Ir2Sc3Zn [P4/mmm, no. 123] was studied in r2SCAN, where its volume of the conventional unit cell (6 atoms) equals 103.4 Å³.
Within r2SCAN, Ga2InN3 [C222, no. 21] is found to have a cell volume V of 304.2 Å³, a number of formula units Z of 4 and a volume per atom of 12.67 Å³.
Within SCAN, ZrTe2 [P21/m] is found to have a unit cell volume (Z = 2) of 176.6 Å³.
B4CoFe4Ni3 [Amm2, no. 38] was studied in r2SCAN, where its cell volume (24 atoms) equals 212.7 Å³.
Within PET-OMat-S (machine-learned potential), BrClCuLi4N [Imm2, no. 44] is found to have a unit-cell volume of 266.8 Å³ and a number of formula units Z of 2.
Within MACE-MPA-0 (machine-learned potential), Ga2Ir2Mg [P4/mbm, no. 127] is found to have a cell volume of 154.2 Å³, a number of formula units Z of 2 and a volume per atom of 15.42 Å³.
Within r2SCAN, AlGaN2 [P3m1, no. 156] is found to have a unit cell volume of 43.60 Å³ and a number of formula units Z of 1.
Ba3LaN8Ti2Zr2 [Pm, no. 6] was studied in r2SCAN+rVV10, where its cell volume V equals 524.5 Å³ and its number of atoms in the cell equals 32.